DFT results

crystal & space group & theory & remark & result \\
\hline
VLi$_3$Te$_4$ & P-43m, No. 215 & DFT-LDA & - & reciprocal of the direction-averaged inverse hole effective mass 0.977 m0; single-crystal elastic constant C11 21.74 GPa; single-crystal elastic constant C12 2.74 GPa; single-crystal elastic constant C44 -1.14 GPa \\
Ba$_4$O$_3$ & P-43m, No. 215 & AM05 & doubtful: the gap is so narrow that the bands may be inverted & reciprocal of the direction-averaged inverse hole effective mass 0.501 m0 \\